1. FeMn3Sc2 (Cmcm, orthorhombic): r2SCAN (remark: the magnetic order is undecided) magnetic moment per formula unit 3.45 μB
2. BrCoSe (Pmmn, orthorhombic): LDA magnetic moment per formula unit 0.00 μB
3. Ba2MnO6Te (Fm-3m, cubic): HSE06 magnetic moment per formula unit 0.00 μB
4. Ag2GeHgS2Se2 (C2, monoclinic): r2SCAN+rVV10 magnetic moment per formula unit 0.00 μB
5. GeSiH2Cl6 (Pmn21): r2SCAN+rVV10 magnetic moment per formula unit 0.00 μB
6. AsFeGaMn (P21, monoclinic): LDA (remark: another spin order may be lower) magnetic moment per formula unit 3.08 μB
7. AlGaTi3 (Cm, monoclinic): r2SCAN (remark: another spin order may be lower) magnetic moment per formula unit 1.27 μB
8. CdCl2-type nickel chloride (R-3m, rhombohedral): r2SCAN+rVV10 (remark: other calculations of this phase find no net moment) magnetic moment per formula unit 2.00 μB
9. lead hafnate (PbHfO3) (I4cm, tetragonal): r2SCAN magnetic moment per formula unit 0.00 μB
10. CdFeMo2O8 (I-4, tetragonal): r2SCAN magnetic moment per formula unit 0.00 μB
11. Na2O6SnTe (P21/c, monoclinic): r2SCAN magnetic moment per formula unit 0.00 μB
12. HgP (R-3m): r2SCAN magnetic moment per formula unit 0.00 μB
13. CrF4Rb2 (P21/c, monoclinic): r2SCAN+U+rVV10 (remark: the magnetic order is undecided) magnetic moment per formula unit 4.00 μB
14. B3Fe4 (Pnma, orthorhombic): r2SCAN magnetic moment per formula unit 8.51 μB
15. Cl4ORu (I4, tetragonal): r2SCAN+rVV10 magnetic moment per formula unit 0.00 μB
16. tetragonal Heusler FeRh2Sn: optB86b-vdW magnetic moment per formula unit 3.86 μB
17. LiMgPdSn-type CoFeMnSi: PBE magnetic moment per formula unit 4.00 μB
18. CuZn2AlS4 (I-42m): r2SCAN+rVV10 magnetic moment per formula unit 0.00 μB
19. NiP5W4 (P63/mmc, hexagonal): r2SCAN magnetic moment per formula unit 0.00 μB
20. AgPo2Br (P21/c): r2SCAN+rVV10 magnetic moment per formula unit 0.00 μB
21. MnO5Sr2Y (Pnma, orthorhombic): r2SCAN+U magnetic moment per formula unit 0.00 μB
22. KNaO4S (P3m1, trigonal): r2SCAN+rVV10 magnetic moment per formula unit 0.00 μB
23. Cu2Sb-type manganese aluminum germanide (P4/nmm, tetragonal): HSE06 magnetic moment per formula unit 3.13 μB
24. Heusler Fe2GaTi: r2SCAN magnetic moment per formula unit 3.69 μB
25. GaInS3 (Pnnm, orthorhombic): r2SCAN+rVV10 magnetic moment per formula unit 0.00 μB
26. manganese arsenide (MnAs) (Pnma, orthorhombic): MS2 magnetic moment per formula unit 1.75 μB
27. cubic niobium-tin: HSE06+D3 magnetic moment per formula unit 0.71 μB
28. Fe2CuGe (P-3m1): r2SCAN magnetic moment per formula unit 5.0 μB
29. Mn3O6V (Cmmm, orthorhombic): PBE+U (remark: another spin order may be lower) magnetic moment per formula unit 13.99 μB
30. Pb8CrZr7O24 (Pm-3m): r2SCANh magnetic moment per formula unit 2.0 μB
31. BaErP2O8 (P-3m1): PBEsol (remark: another spin order may be lower) magnetic moment per formula unit 4.00 μB
32. Sr(VO)2(PO4)2·4H2O (Cc): r2SCAN+U magnetic moment per formula unit 2.00 μB